HSE06 + spin-orbit coupling gives CaGa2As2 (P6_3/mmc) a S_a (undoped, 300 K) of -275 μV/K, a S_a (undoped, 600 K) of -194 μV/K, a S_a (undoped, 900 K) of -193 μV/K, a thermopower S (undoped, c direction, 600 K) of 264 μV/K and a thermopower S (undoped, c direction, 900 K) of 202 μV/K.
r²SCAN + spin-orbit coupling predicts that tungsten digermanide (Pnma) (remark: The undoped crystal's own electrons and holes change the coefficient by 10 μV/K or more up to 10²¹ per cm³ at 300 K, up to 10²¹ at 600 K and up to 10²¹ at 900 K, and the second set's often at heavier doping and lower temperature too. Those values hang on the overlap, and on giving electrons and holes the same relaxation time. HSE06 gives these bands no gap) has a thermopower S (undoped, c direction, 600 K) of -17 μV/K and a thermopower S (undoped, c direction, 900 K) of -34 μV/K.
r²SCAN + spin-orbit coupling gives BaCa2PdO5 (Immm) (remark: The undoped crystal's own electrons and holes change the coefficient by 10 μV/K or more up to 10²⁰ per cm³ at 300 K, up to 10²¹ at 600 K and up to 10²¹ at 900 K, and the second set's often at heavier doping and lower temperature too. Those values, of which some even have their sign reversed, hang on the overlap, and on giving electrons and holes the same relaxation time. r2SCAN can close a real gap. HSE06 gives these bands a gap of 1.29 eV) a thermopower S (undoped, c direction, 300 K) of -109 μV/K, a thermopower S (undoped, c direction, 600 K) of -90 μV/K and a thermopower S (undoped, c direction, 900 K) of -41 μV/K.
HSE06 + spin-orbit coupling predicts that YRh3C (Pm-3m) has an undoped Seebeck coefficient at 300 K of -10 μV/K, an undoped Seebeck coefficient at 600 K of -15 μV/K and an undoped Seebeck coefficient at 900 K of -13 μV/K.
HSE06 + spin-orbit coupling gives Ca6Sn2NF (Fm-3m) an undoped Seebeck coefficient at 300 K of -18 μV/K, an undoped Seebeck coefficient at 600 K of -10 μV/K and an undoped Seebeck coefficient at 900 K of -6 μV/K.
HSE06 + spin-orbit coupling gives W3MoTe2Se6 (P-6m2) a S_a (undoped, 600 K) of -322 μV/K and a S_a (undoped, 900 K) of -288 μV/K.
r²SCAN + spin-orbit coupling predicts that CaP7 (P2_1/c) (remark: The undoped crystal's own electrons and holes change the coefficient by 10 μV/K or more up to 10¹⁸ per cm³ at 900 K, and the second set's often at heavier doping and lower temperature too. Those values hang on the gap, and on giving electrons and holes the same relaxation time. r2SCAN usually makes a gap too narrow. HSE06 gives these bands a gap of 1.62 eV) has an undoped Seebeck coefficient at 600 K of -238 μV/K and an undoped Seebeck coefficient at 900 K of -133 μV/K.
r²SCAN + spin-orbit coupling gives Ag2CdSiTe2Se2 (Fmm2) (remark: The undoped crystal's own electrons and holes change the coefficient by 10 μV/K or more up to 10¹⁸ per cm³ at 600 K and up to 10¹⁹ at 900 K, and the second set's often at heavier doping and lower temperature too. Those values, of which some even have their sign reversed, hang on the gap, and on giving electrons and holes the same relaxation time. r2SCAN usually makes a gap too narrow. HSE06 gives these bands a gap of 0.91 eV) an undoped Seebeck coefficient at 300 K of -479 μV/K, an undoped Seebeck coefficient at 600 K of -232 μV/K and an undoped Seebeck coefficient at 900 K of -156 μV/K.
HSE06 + spin-orbit coupling predicts that CaIn2As2 (R-3m) has a S_a (undoped, 300 K) of -642 μV/K, a S_a (undoped, 600 K) of -357 μV/K, a S_a (undoped, 900 K) of -263 μV/K and a thermopower S (undoped, c direction, 900 K) of 91 μV/K.
HSE06 + spin-orbit coupling gives Hf2TiNi2Pd2As4 (Pm) a S (undoped, third-best conducting axis, 300 K) of -2 μV/K, a S (undoped, third-best conducting axis, 600 K) of -3 μV/K and a S (undoped, third-best conducting axis, 900 K) of -18 μV/K.
r²SCAN + spin-orbit coupling gives Ag2TeSe2S (Cc) (remark: The undoped crystal's own electrons and holes change the coefficient by 10 μV/K or more up to 10¹⁸ per cm³ at 600 K and up to 10¹⁹ at 900 K, and the second set's often at heavier doping and lower temperature too. Those values hang on the gap, and on giving electrons and holes the same relaxation time. r2SCAN usually makes a gap too narrow. HSE06 gives these bands a gap of 1.24 eV) an undoped Seebeck coefficient at 600 K of -38 μV/K and an undoped Seebeck coefficient at 900 K of 0 μV/K.
r²SCAN + spin-orbit coupling gives ZnGeAsP (I2_12_12_1) (remark: The undoped crystal's own electrons and holes change the coefficient by 10 μV/K or more up to 10¹⁸ per cm³ at 900 K, and the second set's often at heavier doping and lower temperature too. Those values hang on the gap, and on giving electrons and holes the same relaxation time. r2SCAN usually makes a gap too narrow. HSE06 gives these bands a gap of 1.60 eV) an undoped Seebeck coefficient at 600 K of -273 μV/K and an undoped Seebeck coefficient at 900 K of -164 μV/K.